Formula; Space group; Case; Method; Remark; Result
rhombohedral Ag3VSe3S; R3m, No. 160; Fe_{V}; r2SCAN+rVV10 with HSE06 band edges; -; "zero phonon line (electron capture at charge 0) 1.08 eV; relaxation energy (electron capture at charge 0) 0.08 eV; emission peak if radiative (electron capture at charge 0) 1.00 eV; emission width at 300 K (electron capture at charge 0) 0.15 eV"
orthorhombic Mg2GaPN4; Pmn21, No. 31; Ga_{N}, site multiplicity 4, Wyckoff letter b, coordinates 0.22, 0.81, 0.09; r2SCAN with HSE06 band edges; further charges may be stable; "zero phonon line (hole capture at charge 0) 2.33 eV; relaxation energy (hole capture at charge 0) 0.65 eV; mean phonon energy (hole capture at charge 0) 64 meV; lower bound on the Huang Rhys factor (hole capture at charge 0) 10.2; classical barrier to nonradiative capture (hole capture at charge 0) 1.10 eV; emission peak if radiative (hole capture at charge 0) 1.68 eV"
monoclinic Na3DyCl6; P21/c, No. 14; V_{Cl}, reduced coordinates (0.25, 0.69, 0.42), position 4e; r2SCAN+rVV10 with HSE06 band edges; -; "zero phonon line (hole capture at charge 0) 5.19 eV; relaxation energy (hole capture at charge 0) 1.41 eV; mean phonon energy (hole capture at charge 0) 21 meV; lower bound on the Huang Rhys factor (hole capture at charge 0) 67.4; classical barrier to nonradiative capture (hole capture at charge 0) 2.55 eV; emission peak if radiative (hole capture at charge 0) 3.79 eV"
triclinic Ga27As26N; P1, No. 1; O_{As}, Wyckoff site 1a, x = 0.87, y = 0.5, z = 0.22; r2SCAN with HSE06 band edges; further charges may be stable; "zero phonon line (hole capture at charge -1) 0.78 eV; classical barrier to nonradiative capture (hole capture at charge -1) 0.00 eV"
cubic LiSr2(CN2)Br3; Fd-3m, No. 227; O_{N}; r2SCAN with HSE06 band edges; further charges may be stable; "zero phonon line (hole capture at charge -1) 3.66 eV; relaxation energy (hole capture at charge -1) 1.39 eV; mean phonon energy (hole capture at charge -1) 86 meV; classical barrier to nonradiative capture (hole capture at charge -1) 0.92 eV; emission peak if radiative (hole capture at charge -1) 2.27 eV; emission width at 300 K (hole capture at charge -1) 0.84 eV"
Sr2V2O7; C2/m; F on O's site, site 4i at 0.37 0 0.71; r2SCAN with HSE06 band edges; further charges may be stable; "zero phonon line (hole capture at charge 0) 3.10 eV; relaxation energy (hole capture at charge 0) 1.07 eV; mean phonon energy (hole capture at charge 0) 85 meV; lower bound on the Huang Rhys factor (hole capture at charge 0) 12.6; emission peak if radiative (hole capture at charge 0) 2.03 eV"
tetragonal BaLa2PtO5; P4/mbm, No. 127; Pt_{La}; r2SCAN with HSE06 band edges; -; "zero phonon line (electron capture at charge -1) 1.89 eV; relaxation energy (electron capture at charge -1) 1.72 eV; mean phonon energy (electron capture at charge -1) 34 meV; lower bound on the Huang Rhys factor (electron capture at charge -1) 50.6; classical barrier to nonradiative capture (electron capture at charge -1) 0.00 eV"
YAP (YAlO3); -; Al_{i}; DD-RSH-CAM; further charges may be stable; "zero phonon line (hole capture at charge +2) 5.79 eV; relaxation energy (hole capture at charge +2) 2.12 eV; emission peak if radiative (hole capture at charge +2) 3.66 eV; emission width at 300 K (hole capture at charge +2) 0.89 eV"
hexagonal BaSi4O9; P-6c2, No. 188; C_{O}, 6k position, fractional coordinates 0.4, 0.26, 0.25; HSE06 hybrid DFT; further charges may be stable; "zero phonon line (electron capture at charge 0) 3.26 eV; relaxation energy (electron capture at charge 0) 1.59 eV; mean phonon energy (electron capture at charge 0) 74 meV; lower bound on the Huang Rhys factor (electron capture at charge 0) 21.5; classical barrier to nonradiative capture (electron capture at charge 0) 0.44 eV; emission peak if radiative (electron capture at charge 0) 1.67 eV"
NaCl-type BaTe; -; K_{Ba}; r2SCAN+rVV10 with HSE06 band edges; further charges may be stable; zero phonon line (electron capture at charge 0) 2.11 eV
rhombohedral Cs2LiAl3F12; R-3m, No. 166; Ba_{Cs}; r2SCAN with HSE06 band edges; -; "zero phonon line (hole capture at charge 0) 8.65 eV; relaxation energy (hole capture at charge 0) 1.00 eV; mean phonon energy (hole capture at charge 0) 47 meV; classical barrier to nonradiative capture (hole capture at charge 0) 14.70 eV; emission peak if radiative (hole capture at charge 0) 7.65 eV; emission width at 300 K (hole capture at charge 0) 0.60 eV"
orthorhombic HgZnSe2; Pna21, No. 33; V_{Zn}; r2SCAN+rVV10 with HSE06 band edges; -; "zero phonon line (electron capture at charge +2) 0.54 eV; relaxation energy (electron capture at charge +2) 0.86 eV; mean phonon energy (electron capture at charge +2) 13 meV; lower bound on the Huang Rhys factor (electron capture at charge +2) 63.8; classical barrier to nonradiative capture (electron capture at charge +2) 0.03 eV"
tetragonal CdGeN2; I-42d, No. 122; Mn_{Ge}; r2SCAN with HSE06 band edges; -; "zero phonon line (electron capture at charge +2) 1.54 eV; relaxation energy (electron capture at charge +2) 0.33 eV; mean phonon energy (electron capture at charge +2) 90 meV; lower bound on the Huang Rhys factor (electron capture at charge +2) 3.7; emission peak if radiative (electron capture at charge +2) 1.20 eV"
trigonal Mg2TeSe; P3m1, No. 156; V_{Te}; r2SCAN+rVV10 with HSE06 band edges; further charges may be stable; "zero phonon line (electron capture at charge +1) 1.38 eV; relaxation energy (electron capture at charge +1) 0.86 eV; mean phonon energy (electron capture at charge +1) 23 meV; lower bound on the Huang Rhys factor (electron capture at charge +1) 37.2; classical barrier to nonradiative capture (electron capture at charge +1) 0.08 eV; emission peak if radiative (electron capture at charge +1) 0.52 eV"
orthorhombic SnSe; Pnma, No. 62; Sn_{i}; r2SCAN+rVV10 with HSE06 band edges; further charges may be stable; "zero phonon line (electron capture at charge +1) 0.74 eV; emission width at 300 K (electron capture at charge +1) 0.30 eV"
monoclinic Ba8In8O19; Cm, No. 8; C_{O}, site multiplicity 4, Wyckoff letter b, coordinates 0.28, 0.39, 0.22; r2SCAN with HSE06 band edges; -; "zero phonon line (electron capture at charge +3) 1.53 eV; relaxation energy (electron capture at charge +3) 0.65 eV; mean phonon energy (electron capture at charge +3) 41 meV; lower bound on the Huang Rhys factor (electron capture at charge +3) 15.8; emission peak if radiative (electron capture at charge +3) 0.87 eV"
tetragonal MgAl2SiN4; I-42m, No. 121; V_{Si}; r2SCAN with HSE06 band edges; further charges may be stable; "zero phonon line (electron capture at charge +2) 2.51 eV; relaxation energy (electron capture at charge +2) 0.89 eV; mean phonon energy (electron capture at charge +2) 61 meV; lower bound on the Huang Rhys factor (electron capture at charge +2) 14.6; classical barrier to nonradiative capture (electron capture at charge +2) 0.74 eV; emission peak if radiative (electron capture at charge +2) 1.62 eV"
orthorhombic BaAl4O7; Pmn21, No. 31; Ti_{Al}, site multiplicity 4, Wyckoff letter b, coordinates 0.12, 0.68, 0.48; r2SCAN with HSE06 band edges; -; "zero phonon line (hole capture at charge 0) 4.93 eV; relaxation energy (hole capture at charge 0) 1.50 eV; mean phonon energy (hole capture at charge 0) 79 meV; lower bound on the Huang Rhys factor (hole capture at charge 0) 19.1; emission peak if radiative (hole capture at charge 0) 3.43 eV"
tetragonal HgZnTe2; P-4m2, No. 115; Te_{Zn}; r2SCAN+rVV10 with HSE06 band edges; further charges may be stable; "zero phonon line (electron capture at charge +1) 0.72 eV; relaxation energy (electron capture at charge +1) 0.37 eV; mean phonon energy (electron capture at charge +1) 13 meV; lower bound on the Huang Rhys factor (electron capture at charge +1) 28.9; classical barrier to nonradiative capture (electron capture at charge +1) 0.08 eV; emission peak if radiative (electron capture at charge +1) 0.35 eV"
monoclinic C6H7NO2S; Pc, No. 7; F_{O}, Wyckoff site 2a, x = 0.65, y = 0.28, z = 0.61; r2SCAN+rVV10 with HSE06 band edges; -; "zero phonon line (electron capture at charge +1) 2.56 eV; classical barrier to nonradiative capture (electron capture at charge +1) 0.13 eV"
rhombohedral K4ZnAs2; R-3m, No. 166; Zn_{As}; r2SCAN+rVV10 with HSE06 band edges; -; "zero phonon line (electron capture at charge +1) 0.74 eV; relaxation energy (electron capture at charge +1) 0.32 eV; mean phonon energy (electron capture at charge +1) 16 meV; lower bound on the Huang Rhys factor (electron capture at charge +1) 19.4; classical barrier to nonradiative capture (electron capture at charge +1) 0.14 eV; emission peak if radiative (electron capture at charge +1) 0.42 eV"
Ba3Sn2O7; I4/mmm; interstitial Sn; r2SCAN with HSE06 band edges; further charges may be stable; "zero phonon line (hole capture at charge +2) 1.85 eV; relaxation energy (hole capture at charge +2) 1.04 eV; mean phonon energy (hole capture at charge +2) 42 meV; lower bound on the Huang Rhys factor (hole capture at charge +2) 24.7; emission peak if radiative (hole capture at charge +2) 0.81 eV"
trigonal Li4P2S6; P-3m1, No. 164; N_{S}, atomic position 6i: 0.44, 0.56, 0.75; r2SCAN with HSE06 band edges; -; "zero phonon line (electron capture at charge 0) 2.97 eV; relaxation energy (electron capture at charge 0) 0.91 eV; mean phonon energy (electron capture at charge 0) 53 meV; lower bound on the Huang Rhys factor (electron capture at charge 0) 17.4; classical barrier to nonradiative capture (electron capture at charge 0) 1.16 eV; emission peak if radiative (electron capture at charge 0) 2.06 eV"
perovskite YGaO3; Pnma; N on O's site, site 8d at 0.2 0.55 0.7; r2SCAN with HSE06 band edges; -; zero phonon line (electron capture at charge 0) 3.43 eV
orthorhombic CuAuIn2S4; Fmm2, No. 42; Sn_{In}; r2SCAN with HSE06 band edges; -; "zero phonon line (hole capture at charge 0) 1.36 eV; relaxation energy (hole capture at charge 0) 0.38 eV; mean phonon energy (hole capture at charge 0) 26 meV; lower bound on the Huang Rhys factor (hole capture at charge 0) 14.4; classical barrier to nonradiative capture (hole capture at charge 0) 0.62 eV; emission peak if radiative (hole capture at charge 0) 0.98 eV"
rutile GeO2; -; Ge_{i}; r2SCAN with HSE06 band edges; further charges may be stable; "zero phonon line (hole capture at charge +2) 2.01 eV; relaxation energy (hole capture at charge +2) 1.28 eV; mean phonon energy (hole capture at charge +2) 71 meV; lower bound on the Huang Rhys factor (hole capture at charge +2) 18.1"
monoclinic Ag2Ga2Se3S; C2, No. 5; Ga_{Ag}; r2SCAN with HSE06 band edges; further charges may be stable; "zero phonon line (hole capture at charge +1) 1.12 eV; relaxation energy (hole capture at charge +1) 0.50 eV; mean phonon energy (hole capture at charge +1) 21 meV; lower bound on the Huang Rhys factor (hole capture at charge +1) 23.5; classical barrier to nonradiative capture (hole capture at charge +1) 0.19 eV; emission peak if radiative (hole capture at charge +1) 0.62 eV"
tetragonal AgInTe2; I-42d, No. 122; Ni_{In}; r2SCAN+rVV10 with HSE06 band edges; -; "zero phonon line (electron capture at charge 0) 0.61 eV; relaxation energy (electron capture at charge 0) 0.14 eV; mean phonon energy (electron capture at charge 0) 13 meV; lower bound on the Huang Rhys factor (electron capture at charge 0) 11.0; classical barrier to nonradiative capture (electron capture at charge 0) 0.37 eV; emission peak if radiative (electron capture at charge 0) 0.46 eV"
orthorhombic PbB4O7; Pmn21, No. 31; V_{Pb}; r2SCAN with HSE06 band edges; -; "zero phonon line (electron capture at charge -1) 4.39 eV; relaxation energy (electron capture at charge -1) 1.62 eV; mean phonon energy (electron capture at charge -1) 109 meV; classical barrier to nonradiative capture (electron capture at charge -1) 1.19 eV; emission peak if radiative (electron capture at charge -1) 2.77 eV; emission width at 300 K (electron capture at charge -1) 1.00 eV"
2H-MoS2; P63/mmc; Hf on Mo's site; HSE06 hybrid DFT; -; "zero phonon line (hole capture at charge -2) 0.79 eV; relaxation energy (hole capture at charge -2) 0.02 eV; emission peak if radiative (hole capture at charge -2) 0.77 eV; emission width at 300 K (hole capture at charge -2) 0.07 eV"
α-quartz SiO2; -; Zn_{i}; HSE06 hybrid DFT; further charges may be stable; "zero phonon line (hole capture at charge +1) 4.57 eV; relaxation energy (hole capture at charge +1) 1.99 eV; emission peak if radiative (hole capture at charge +1) 2.58 eV; emission width at 300 K (hole capture at charge +1) 0.89 eV"
kyanite (Al2SiO5); P-1; interstitial Al; r2SCAN with HSE06 band edges; further charges may be stable; "zero phonon line (hole capture at charge +2) 4.94 eV; relaxation energy (hole capture at charge +2) 2.14 eV; emission peak if radiative (hole capture at charge +2) 2.80 eV; emission width at 300 K (hole capture at charge +2) 0.94 eV"